When InPO4 (Cmcm) is measured, the density is 4.9 g/cm³. We ran r²SCAN on CrVO4-type InPO4 (Cmcm) and found that its mass per unit volume is 4.78 g cm⁻³, its energy relative to competing phases is -60 meV per atom and its cohesive energy of the solid is 5.11 eV per atom.

We ran r²SCAN on CdSnTeO6 (P321, #150) and found that its average Bader volume per Cd atom is 14.1 Å³, its average Bader volume per Sn atom is 10.2 Å³, its average Bader volume per Te atom is 8.5 Å³ and its average Bader volume per O atom is 13.4 Å³.

When ZrPtPb (F-43m) is calculated with LDA, the hole effective mass mh* harmonically averaged over directions is 0.320 m₀.

When NaInW2O8 (P-3m1, #164) is calculated with PET-OMat-S (machine-learned potential), the lowest Γ-point phonon frequency excluding acoustic modes (imaginary reported as negative) is 16.70 cm-1.

We ran r²SCAN on MgZrCoPt (F-43m) and found that its DOS at EF with SOC is 0.34 per eV per atom and its SOC-corrected cohesive energy is 4.92 eV per atom.

We ran r2SCAN+rVV10 and r2SCAN on Ga4Sb3As (P-43m) (remark: signs depend on the cell's orientation) and found that its piezoelectric tensor component e14 is 0.26 C/m2.

We ran r²SCAN on Cs4RbF6 (R-3c, #167) and found that its ΔE_hull is 54 meV per atom, its cohesive energy of the solid is 3.38 eV per atom and its mass per unit volume is 4.37 g cm⁻³.

We ran r2SCAN+rVV10 with HSE06 band edges on the V_Cr defect in C18H15CrNO3 (P-1, #2) and found that its charge-state transition level (0/-) referenced to the VBM is 1.62 eV, its charge-state transition level (0/-) under the CBM is 2.35 eV, its charge-state transition level (-/2-) referenced to the VBM is 3.65 eV and its charge-state transition level (-/2-) under the CBM is 0.33 eV.

When Ca2ZrPt3Ge4 (P-4m2, #115) is calculated with r²SCAN, the average Bader volume per Ca atom is 13.8 Å³, the average Bader volume per Zr atom is 15.1 Å³, the average Bader volume per Pt atom is 25.9 Å³ and the average Bader volume per Ge atom is 19.1 Å³.

We ran LDA on TiCu4Al3 (I4/mmm, #139) and found that its theoretical bandgap is 0.00 eV.

When MgHgGe2P4 (I-4, #82) (+2.4% strain along the [001] axis, no transverse cell relaxation) is calculated with HSE06, the theoretical minimum direct energy gap is 1.774 eV, the median photon energy hν for optical transitions is 4.684 eV, the energy difference ΔE with respect to the unstrained lattice is 3.793 meV per atom and the uniaxial normal stress (compression negative) is 2.381 GPa.

We ran r²SCAN on In6Ga8Sn (R-3) and found that its Fermi-level density of states is 0.40 per eV per atom.

We ran r2SCAN and r2SCAN+rVV10 on SbN2F5 (Immm, #71) and found that its ion-clamped dielectric constant is 1.94, its ionic part of the relative permittivity is 2.02, its real part of the refractive index is 1.39, its double refraction is 0.044, its sub-bandgap reflectance is 0.027 and its electronic polarizability αe is 7.39 Å³ per formula unit.

We ran r²SCAN on Mg2HfPt9 (P4/mmm) and found that its formation energy is -0.82 eV per atom.

When Na6Si2O7 (P2/c) (+2% biaxial strain in the (001) plane) is calculated with r²SCAN, the distance from Na to its farthest first-shell neighbor is 2.532 Å.

We ran Meep, on r2SCAN+rVV10 on SrLa5Bi6 (C2/m, #12) and found that its WGP ER (λ = 193 nm) is 15.5 dB and its wire-grid polarizer transmittance at 193 nm is 30 %.

We ran r²SCAN on Y2MnFeSi2 (P-4m2, #115) and found that its Drude plasma energy ħΩ_p is 1.79 eV, its rms band velocity at the Fermi level is 1.98 ×10⁵ m/s, its product of electrical resistivity ρ and carrier mean free path λ is 33.2 ×10⁻¹⁶ Ω m², its minimum plasma energy ħω_p is 1.76 eV, its ħω_p (max) is 1.86 eV and its ρλ product along the best axis is 31.8 ×10⁻¹⁶ Ω m².

We ran PBEsol on Ga2SiO5 (Pnnm, #58) and found that its theoretical bandgap is 3.40 eV.

When ordered PdAl0.75Ga0.25 (Im-3m, #229) is calculated with PBEsol, the V/N is 14.1 Å³/atom.

When YCu2O4 (C2/c, #15) is calculated with r²SCAN, the n(Y 4d) per atom summed over filled states is 1.1, the VBM-referenced center of mass of the occupied Y 4d partial DOS is -3.86 eV, the n(Cu 3d) per atom summed over filled states is 9.1, the VBM-referenced center of mass of the occupied Cu 3d partial DOS is -3.18 eV, the n(O 2p) per atom summed over filled states is 5.0 and the VBM-referenced center of mass of the occupied O 2p partial DOS is -3.53 eV.

We ran r2SCAN+U on CaFeO2I (C2/m, #12) and found that its ΔE_hull is 28 meV per atom, its mass per unit volume is 3.98 g cm⁻³ and its energy of formation including the spin-orbit interaction is -2.061 eV per atom.

We ran PBEsol on Ca4Ga2N (I41/amd) and found that its bulk modulus B is 49 GPa.

When CsMoO2Cl3 (Imma) is calculated with r2SCAN+rVV10, the ΔE_hull is 72 meV per atom, the cohesive energy of the solid is 4.14 eV per atom and the mass per unit volume is 3.24 g cm⁻³.

We ran r²SCAN on the (-111) Sr2FeRuO6 surface (P1, #1) (remark: may be polar) and found that its surface energy γ is 1.33 J/m2.

We ran r²SCAN on K3Cd2SbO6 (C2/m, #12) and found that its mass per unit volume is 5.28 g cm⁻³, its energy relative to competing phases is -37 meV per atom and its cohesive energy of the solid is 3.64 eV per atom.

When Rh2ZnSn (Fm-3m, #225) is calculated with r²SCAN, the ε2^inter(3 eV) is 11 and the ε2^inter(5 eV) is 5.9.

When a vanadium-for-Mg substitution in Ag2MgSiTe4 (I-42m, #121) is calculated with r2SCAN+rVV10 with HSE06 band edges (remark: further charges may be stable), the ZPL of the conduction-band-to-defect transition (initial charge state +1) is 1.01 eV, the relaxation energy E_rel (electron capture, initial charge +1) is 0.24 eV, the average vibrational quantum for electron capture by a centre of charge +1 is 19 meV, the lower bound on the HR factor for electron capture at charge +1 is 12.1, the classical NMP barrier (e⁻ capture, initial charge state +1) is 0.64 eV and the emission peak energy for radiative electron capture in charge state +1 is 0.78 eV.

When NaLaSi2Te2O12 (P312, #149) is calculated with r2SCAN+rVV10, the V/N is 12.0 Å³/atom.

When ThCo2Sn2 (P4/nmm, #129) is calculated with r²SCAN, the n(Sn 5s) per atom summed over filled states is 1.3, the centre of gravity of the occupied Sn 5s states with respect to the Fermi energy is -7.90 eV, the n(Sn 5p) per atom summed over filled states is 2.9 and the centre of gravity of the occupied Sn 5p states with respect to the Fermi energy is -3.12 eV.

We ran r²SCAN on H interstitial migration in hexagonal La2O3 (charge state +1) (remark: this method missed its lab check) and found that its migration barrier in the (0 0 1) plane is 0.45 eV.

When YCuZnAs2 (P3m1, #156) is calculated with HSE06, the ion-clamped dielectric constant is 14.5, the real part of the refractive index is 3.81, the double refraction is 0.143, the sub-bandgap reflectance is 0.342 and the electronic polarizability αe is 19.0 Å³ per formula unit.

When Ca2RuIrO6 (P21/c, #14) is calculated with r²SCAN, the V/N is 11.4 Å³/atom.